DFT results

formula & space group & method & remark & result \\
\hline
KYTe2 & R-3m & HSE06+SOC & - & σ/τ at zero doping and T = 900 K 0.00027 ×10¹⁸ per Ω m s \\
InAsS₃ & Cmc2₁ & r2SCAN+SOC & The undoped crystal's own electrons and holes change the coefficient by 10 μV/K or more up to 10¹⁸ per cm³ at 900 K, and the second set's often at heavier doping and lower temperature too. Those values hang on the gap, and on giving electrons and holes the same relaxation time. r2SCAN usually makes a gap too narrow. HSE06 gives these bands a gap of 1.48 eV & σ/τ at zero doping and T = 600 K 0.00018 ×10¹⁸ per Ω m s; σ/τ at zero doping and T = 900 K 0.013 ×10¹⁸ per Ω m s \\
ordered SbTe₀.₅S₂.₅ & Cmcm & r2SCAN+SOC & The undoped crystal's own electrons and holes change the coefficient by 10 μV/K or more up to 10¹⁹ per cm³ at 600 K and up to 10²⁰ at 900 K, and the second set's often at heavier doping and lower temperature too. Those values, of which some even have their sign reversed, hang on the gap, and on giving electrons and holes the same relaxation time. r2SCAN usually makes a gap too narrow & a-axis electrical conductivity per relaxation time σ/τ of the undoped material at 300 K 0.0058 ×10¹⁸ per Ω m s; a-axis electrical conductivity per relaxation time σ/τ of the undoped material at 600 K 0.97 ×10¹⁸ per Ω m s; a-axis electrical conductivity per relaxation time σ/τ of the undoped material at 900 K 6.7 ×10¹⁸ per Ω m s; intrinsic b-axis conductivity normalised by the relaxation time τ at 300 K 0.00020 ×10¹⁸ per Ω m s; intrinsic b-axis conductivity normalised by the relaxation time τ at 600 K 0.026 ×10¹⁸ per Ω m s; intrinsic b-axis conductivity normalised by the relaxation time τ at 900 K 0.16 ×10¹⁸ per Ω m s \\
ordered CdTe₀.₅Se₀.₅ & R3m & r2SCAN+SOC & The undoped crystal's own electrons and holes change the coefficient by 10 μV/K or more up to 10¹⁸ per cm³ at 600 K and up to 10¹⁹ at 900 K, and the second set's often at heavier doping and lower temperature too. Those values, of which some even have their sign reversed, hang on the gap, and on giving electrons and holes the same relaxation time. r2SCAN usually makes a gap too narrow. HSE06 gives these bands a gap of 0.77 eV & a-axis electrical conductivity per relaxation time σ/τ of the undoped material at 300 K 0.00026 ×10¹⁸ per Ω m s; a-axis electrical conductivity per relaxation time σ/τ of the undoped material at 600 K 0.044 ×10¹⁸ per Ω m s; a-axis electrical conductivity per relaxation time σ/τ of the undoped material at 900 K 0.31 ×10¹⁸ per Ω m s; intrinsic σ/τ along c at 300 K 0.00019 ×10¹⁸ per Ω m s; intrinsic σ/τ along c at 600 K 0.034 ×10¹⁸ per Ω m s; intrinsic σ/τ along c at 900 K 0.24 ×10¹⁸ per Ω m s \\
NbSb₂ & C2/m & r2SCAN+SOC & The undoped crystal's own electrons and holes change the coefficient by 10 μV/K or more up to 10²⁰ per cm³ at 300 K, up to 10²¹ at 600 K and up to 10²¹ at 900 K, and the second set's often at heavier doping and lower temperature too. Those values, of which some even have their sign reversed, hang on the overlap, and on giving electrons and holes the same relaxation time. HSE06 gives these bands no gap & undoped σ/τ along the least conducting axis at 300 K 20 ×10¹⁸ per Ω m s; undoped σ/τ along the least conducting axis at 600 K 26 ×10¹⁸ per Ω m s; undoped σ/τ along the least conducting axis at 900 K 33 ×10¹⁸ per Ω m s \\
AgRhSe₂ & R3̄m & r2SCAN+SOC & The undoped crystal's own electrons and holes change the coefficient by 10 μV/K or more up to 10¹⁸ per cm³ at 300 K, up to 10²⁰ at 600 K and up to 10²⁰ at 900 K, and the second set's often at heavier doping and lower temperature too. Those values, of which some even have their sign reversed, hang on the gap, and on giving electrons and holes the same relaxation time. r2SCAN usually makes a gap too narrow. HSE06 gives these bands a gap of 0.70 eV & a-axis electrical conductivity per relaxation time σ/τ of the undoped material at 300 K 0.011 ×10¹⁸ per Ω m s; a-axis electrical conductivity per relaxation time σ/τ of the undoped material at 600 K 0.63 ×10¹⁸ per Ω m s; a-axis electrical conductivity per relaxation time σ/τ of the undoped material at 900 K 3.1 ×10¹⁸ per Ω m s; intrinsic σ/τ along c at 300 K 0.014 ×10¹⁸ per Ω m s; intrinsic σ/τ along c at 600 K 0.81 ×10¹⁸ per Ω m s; intrinsic σ/τ along c at 900 K 3.8 ×10¹⁸ per Ω m s \\
Ag₅(PO₄)Se & P4/nmm & r2SCAN+SOC & The undoped crystal's own electrons and holes change the coefficient by 10 μV/K or more up to 10¹⁸ per cm³ at 600 K and up to 10¹⁹ at 900 K, and the second set's often at heavier doping and lower temperature too. Those values hang on the gap, and on giving electrons and holes the same relaxation time. r2SCAN usually makes a gap too narrow. HSE06 gives these bands a gap of 1.34 eV & a-axis electrical conductivity per relaxation time σ/τ of the undoped material at 600 K 0.018 ×10¹⁸ per Ω m s; a-axis electrical conductivity per relaxation time σ/τ of the undoped material at 900 K 0.23 ×10¹⁸ per Ω m s; intrinsic σ/τ along c at 600 K 0.012 ×10¹⁸ per Ω m s; intrinsic σ/τ along c at 900 K 0.16 ×10¹⁸ per Ω m s \\
MgCd₂Se₃ & Imm2 & r2SCAN+SOC & - & a-axis electrical conductivity per relaxation time σ/τ of the undoped material at 900 K 0.00022 ×10¹⁸ per Ω m s; intrinsic b-axis conductivity normalised by the relaxation time τ at 900 K 0.00019 ×10¹⁸ per Ω m s; intrinsic σ/τ along c at 900 K 0.00020 ×10¹⁸ per Ω m s \\
Ag₂PO₃F & C2/c & r2SCAN+SOC & The undoped crystal's own electrons and holes change the coefficient by 10 μV/K or more up to 10¹⁸ per cm³ at 900 K, and the second set's often at heavier doping and lower temperature too. Those values hang on the gap, and on giving electrons and holes the same relaxation time. r2SCAN usually makes a gap too narrow. HSE06 gives these bands a gap of 2.65 eV; The holes are so heavy that they may hop rather than move in bands, which the calculation assumes & σ/τ at zero doping and T = 900 K 0.0037 ×10¹⁸ per Ω m s \\
SnTa3S6 & P63/mcm & HSE06+SOC & - & σ/τ at zero doping and T = 300 K 130 ×10¹⁸ per Ω m s; σ/τ at zero doping and T = 600 K 130 ×10¹⁸ per Ω m s; σ/τ at zero doping and T = 900 K 130 ×10¹⁸ per Ω m s \\
LaTeF & P6₃/mmc & r2SCAN+SOC & The undoped crystal's own electrons and holes change the coefficient by 10 μV/K or more up to 10¹⁸ per cm³ at 900 K, and the second set's often at heavier doping and lower temperature too. Those values hang on the gap, and on giving electrons and holes the same relaxation time. r2SCAN usually makes a gap too narrow. HSE06 gives these bands a gap of 1.36 eV & a-axis electrical conductivity per relaxation time σ/τ of the undoped material at 600 K 0.00014 ×10¹⁸ per Ω m s; a-axis electrical conductivity per relaxation time σ/τ of the undoped material at 900 K 0.0066 ×10¹⁸ per Ω m s; intrinsic σ/τ along c at 600 K 0.00014 ×10¹⁸ per Ω m s; intrinsic σ/τ along c at 900 K 0.0073 ×10¹⁸ per Ω m s \\
ordered Hg₀.₅Zn₀.₅S & Pmn2₁ & r2SCAN+SOC & The undoped crystal's own electrons and holes change the coefficient by 10 μV/K or more up to 10¹⁸ per cm³ at 900 K, and the second set's often at heavier doping and lower temperature too. Those values hang on the gap, and on giving electrons and holes the same relaxation time. r2SCAN usually makes a gap too narrow. HSE06 gives these bands a gap of 1.48 eV & a-axis electrical conductivity per relaxation time σ/τ of the undoped material at 600 K 0.0014 ×10¹⁸ per Ω m s; a-axis electrical conductivity per relaxation time σ/τ of the undoped material at 900 K 0.037 ×10¹⁸ per Ω m s; intrinsic b-axis conductivity normalised by the relaxation time τ at 600 K 0.0011 ×10¹⁸ per Ω m s; intrinsic b-axis conductivity normalised by the relaxation time τ at 900 K 0.033 ×10¹⁸ per Ω m s; intrinsic σ/τ along c at 600 K 0.0011 ×10¹⁸ per Ω m s; intrinsic σ/τ along c at 900 K 0.031 ×10¹⁸ per Ω m s \\
LiAlSi & F4̄3m & HSE06+SOC & - & σ/τ at zero doping and T = 300 K 0.00035 ×10¹⁸ per Ω m s; σ/τ at zero doping and T = 600 K 0.10 ×10¹⁸ per Ω m s; σ/τ at zero doping and T = 900 K 0.86 ×10¹⁸ per Ω m s \\
NbO₂I & Pnma & HSE06+SOC & - & σ/τ at zero doping and T = 900 K 0.00030 ×10¹⁸ per Ω m s \\
CaBi₂O₆ & P4₂/mnm & r2SCAN+SOC & The undoped crystal's own electrons and holes change the coefficient by 10 μV/K or more up to 10¹⁹ per cm³ at 300 K, up to 10²⁰ at 600 K and up to 10²¹ at 900 K, and the second set's often at heavier doping and lower temperature too. Those values, of which some even have their sign reversed, hang on the gap, and on giving electrons and holes the same relaxation time. r2SCAN usually makes a gap too narrow. HSE06 gives these bands a gap of 0.99 eV & a-axis electrical conductivity per relaxation time σ/τ of the undoped material at 300 K 0.17 ×10¹⁸ per Ω m s; a-axis electrical conductivity per relaxation time σ/τ of the undoped material at 600 K 1.3 ×10¹⁸ per Ω m s; a-axis electrical conductivity per relaxation time σ/τ of the undoped material at 900 K 3.2 ×10¹⁸ per Ω m s; intrinsic σ/τ along c at 300 K 0.17 ×10¹⁸ per Ω m s; intrinsic σ/τ along c at 600 K 1.4 ×10¹⁸ per Ω m s; intrinsic σ/τ along c at 900 K 3.4 ×10¹⁸ per Ω m s \\
PtSe & P4₂/mmc & r2SCAN+SOC & The undoped crystal's own electrons and holes change the coefficient by 10 μV/K or more up to 10¹⁸ per cm³ at 300 K, up to 10¹⁹ at 600 K and up to 10²⁰ at 900 K, and the second set's often at heavier doping and lower temperature too. Those values hang on the gap, and on giving electrons and holes the same relaxation time. r2SCAN usually makes a gap too narrow. HSE06 gives these bands a gap of 1.07 eV & σ/τ at zero doping and T = 300 K 0.014 ×10¹⁸ per Ω m s; σ/τ at zero doping and T = 600 K 0.63 ×10¹⁸ per Ω m s; σ/τ at zero doping and T = 900 K 2.8 ×10¹⁸ per Ω m s \\